First-principles data

Q: What does HSE06 give for WInO4 (space group Cmmm)?
A: The conventional cell volume (Z = 2) is 143.3 Å³.

Q: What does r2SCAN+rVV10 give for CuInGaPSe2 (space group Imm2)?
A: The conventional cell volume is 273.5 Å³ and the number of formula units Z is 2.

Task: estimate the r2SCAN result for TaVGe2 (space group C2/c).
Answer: conventional cell volume (Z = 16) 1005 Å³ and volume per atom 15.71 Å³

Q: What does PBE give for Pb2YNbO6 (space group Fm-3m)?
A: The conventional cell volume is 599.4 Å³ and the number of formula units Z is 4.

Q: What does r2SCAN give for Mn4FeSb5 (space group P6_3/mmc)?
A: The conventional cell volume (Z = 2) is 423.8 Å³.

Task: estimate the r2SCAN result for LaP (space group Pm-3m).
Answer: conventional cell volume (Z = 1) 48.51 Å³

Q: What does PBEsol give for fluorite-type PtIn2?
A: The conventional cell volume (12 atoms) is 258.8 Å³.

Q: What does MACE-MPA-0 (machine-learned potential) give for MoRhCo (space group P2_1/m)?
A: The conventional cell volume is 80.06 Å³ and the number of formula units Z is 2.

Q: What does r2SCAN give for W4Ga (space group R-3m)?
A: The conventional cell volume (hexagonal axes, 15 atoms) is 234.5 Å³.

Q: What does PW91 give for high-temperature tetragonal niobium oxyphosphate?
A: The conventional cell volume (Z = 2) is 173.3 Å³.

Q: What does PBEsol give for SbGaNAs (space group Pmm2)?
A: The conventional cell volume is 234.7 Å³ and the number of atoms in the cell is 12.

Q: What does r2SCAN+rVV10 give for Sr11InSb9 (space group Iba2)?
A: The conventional cell volume is 2866 Å³ and the number of formula units Z is 4.